First-principles data

indium arsenide, As-site Sn (Sn$_\text{As}$) | r²SCAN+rVV10 with HSE06 band edges (remark: further charges may be stable) | number of singly occupied orbitals in the 0 charge state 1
paralstonite Ba$_{0.5}$Ca$_{0.5}$CO$_{3}$, Ba-site K (K$_\text{Ba}$) | r²SCAN with HSE06 band edges (remark: further charges may be stable) | number of singly occupied orbitals in the 0 charge state 1 | number of singly occupied orbitals in the -1 charge state 0.00
In2MoO4(TeO3)2 [P21/c], Sn on In's site, site 4e at 0.18 0.74 0.13 | r²SCAN+rVV10 with HSE06 band edges | number of singly occupied orbitals in the +1 charge state 0.00 | number of singly occupied orbitals in the 0 charge state 1 | number of singly occupied orbitals in the -1 charge state 0.00
monoclinic zinc oxalate [P2$_{1}$/c], O-site S (S$_\text{O}$), site 4e at 0.2 0.2 0.82 | r²SCAN with HSE06 band edges (remark: further charges may be stable) | number of singly occupied orbitals in the +1 charge state 1 | number of singly occupied orbitals in the 0 charge state 0.00
PbSb2O6-type calcium metaantimonate, Sb vacancy (V$_\text{Sb}$) | r²SCAN with HSE06 band edges | number of singly occupied orbitals in the +1 charge state 0.00 | number of singly occupied orbitals in the 0 charge state 1 | number of singly occupied orbitals in the -1 charge state 0.00 | number of singly occupied orbitals in the -2 charge state 1 | number of singly occupied orbitals in the -3 charge state 0.00 | number of singly occupied orbitals in the -4 charge state 1
orthorhombic scandium vanadate [Cmcm], native Sc interstitial (Sc$_\text{i}$) | r²SCAN with HSE06 band edges (remark: further charges may be stable) | number of singly occupied orbitals in the +3 charge state 0.00 | number of singly occupied orbitals in the +2 charge state 1 | number of singly occupied orbitals in the +1 charge state 2 | number of singly occupied orbitals in the 0 charge state 3
stannite-type silver zinc tin sulfide, Zn vacancy (V$_\text{Zn}$) | r²SCAN with HSE06 band edges (remark: further charges may be stable) | number of singly occupied orbitals in the 0 charge state 2 | number of singly occupied orbitals in the -1 charge state 1 | number of singly occupied orbitals in the -2 charge state 0.00
ZrS2 [R-3m], S vacancy, site 6c at 0 0 0.21 | r²SCAN+rVV10 with HSE06 band edges (remark: further charges may be stable) | number of singly occupied orbitals in the +2 charge state 0.00 | number of singly occupied orbitals in the +1 charge state 1
hexagonal La$_{3}$AgSiS$_{7}$ [P6$_{3}$], La vacancy (V$_\text{La}$) | r²SCAN with HSE06 band edges (remark: further charges may be stable) | number of singly occupied orbitals in the +3 charge state 0.00 | number of singly occupied orbitals in the +1 charge state 0.00 | number of singly occupied orbitals in the -2 charge state 1 | number of singly occupied orbitals in the -3 charge state 0.00
chalcopyrite silver indium selenide, Ag on the In site (Ag$_\text{In}$) | r²SCAN+rVV10 with HSE06 band edges (remark: further charges may be stable) | number of singly occupied orbitals in the 0 charge state 2 | number of singly occupied orbitals in the -1 charge state 1
palmierite-type strontium phosphate, O-site C (C$_\text{O}$), site 6c at 0 0 0.33 | r²SCAN with HSE06 band edges (remark: further charges may be stable) | number of singly occupied orbitals in the +4 charge state 0.00 | number of singly occupied orbitals in the +2 charge state 0.00 | number of singly occupied orbitals in the +1 charge state 1 | number of singly occupied orbitals in the 0 charge state 2 | number of singly occupied orbitals in the -1 charge state 1 | number of singly occupied orbitals in the -2 charge state 0.00
monoclinic ordered AgAlTe$_{0.5}$S$_{1.5}$ [C2], Ag vacancy (V$_\text{Ag}$) | r²SCAN with HSE06 band edges (remark: further charges may be stable) | number of singly occupied orbitals in the 0 charge state 1 | number of singly occupied orbitals in the -1 charge state 0.00
orthorhombic Ge$_{4}$Se$_{9}$ [Pca2$_{1}$], Se vacancy (V$_\text{Se}$), site 4a at 0.15 0.3 0.09 | r²SCAN+rVV10 with HSE06 band edges (remark: further charges may be stable) | number of singly occupied orbitals in the 0 charge state 0.00 | number of singly occupied orbitals in the -1 charge state 1 | number of singly occupied orbitals in the -2 charge state 0.00
hexagonal ordered Ba$_{1.5}$Sr$_{1.5}$SbN [P6$_{3}$/mmc], N-site C (C$_\text{N}$) | r²SCAN+rVV10 with HSE06 band edges | number of singly occupied orbitals in the +2 charge state 1 | number of singly occupied orbitals in the 0 charge state 1 | number of singly occupied orbitals in the -1 charge state 0.00
ZnMo2O7 [P21], F on O's site, site 2a at 0.25 0.79 0.41 | r²SCAN with HSE06 band edges | number of singly occupied orbitals in the +1 charge state 0.00 | number of singly occupied orbitals in the 0 charge state 1
γ-yttrium disilicate, O-site C (C$_\text{O}$), site 2a at 0 0 0 | r²SCAN with HSE06 band edges (remark: further charges may be stable) | number of singly occupied orbitals in the +4 charge state 0.00 | number of singly occupied orbitals in the 0 charge state 2 | number of singly occupied orbitals in the -1 charge state 1 | number of singly occupied orbitals in the -2 charge state 0.00